Q: What does r2SCAN+rVV10, from the optical spectrum give for yttrium cobalt iodide (Y2Co2I) (P6_3/mmc, hexagonal)?
A: The plasma frequency of the Drude term is 2.46 eV.

Task: estimate the HSE06 result for Cs2CdIBr3 (I4mm, tetragonal).
Answer: calculated smallest valence-to-conduction band separation at the same k-point 3.38 eV